DFT results

crystal	space group	theory	extinction coefficient at 193 nm
rhombohedral calcium fluosilicate	R-3	PBEsol	0.000